[r²SCAN] Y5PS5 (C2/m): Y 4d PDOS at EF (states/eV/Y atom) = 0.49, P 3p PDOS at EF (states/eV/P atom) = 0.060, S 3p PDOS at EF (states/eV/S atom) = 0.048
[r²SCAN] Cu3PdY2 (Fmmm): Y 4d PDOS at EF (states/eV/Y atom) = 1.05, Pd 4d PDOS at EF (states/eV/Pd atom) = 0.15, Cu 3d PDOS at EF (states/eV/Cu atom) = 0.090
[r²SCAN] MoPt2Zn (P4/mmm): Mo 4d PDOS at EF (states/eV/Mo atom) = 0.88, Pt 5d PDOS at EF (states/eV/Pt atom) = 0.37, Zn 3d PDOS at EF (states/eV/Zn atom) = 0.009
[r²SCAN] Sc3ZrNi4 (R-3m): Sc 3d PDOS at EF (states/eV/Sc atom) = 0.52, Zr 4d PDOS at EF (states/eV/Zr atom) = 0.79, Ni 3d PDOS at EF (states/eV/Ni atom) = 0.46
[r²SCAN] IrMgP (P21/c): Ir 5d PDOS at EF (states/eV/Ir atom) = 0.15, P 3p PDOS at EF (states/eV/P atom) = 0.089
[r²SCAN] SrLaMg2Rh (P4/mmm): Sr 4d PDOS at EF (states/eV/Sr atom) = 0.72, La 5d PDOS at EF (states/eV/La atom) = 0.89, La 4f PDOS at EF (states/eV/La atom) = 0.098, Rh 4d PDOS at EF (states/eV/Rh atom) = 0.30
[r²SCAN] Am5CmN6 (C2/m): Am 6d PDOS at EF (states/eV/Am atom) = 0.18, Am 5f PDOS at EF (states/eV/Am atom) = 1.55, Fermi-level density of states projected onto Cm 6d orbitals (eV⁻¹ per Cm atom) = 0.19, Fermi-level density of states projected onto Cm 5f orbitals (eV⁻¹ per Cm atom) = 0.051, N 2p PDOS at EF (states/eV/N atom) = 0.15
[r²SCAN] ZnPd2Zr2 (P4/mbm): Zr 4d PDOS at EF (states/eV/Zr atom) = 1.29, Pd 4d PDOS at EF (states/eV/Pd atom) = 0.15, Zn 3d PDOS at EF (states/eV/Zn atom) = 0.013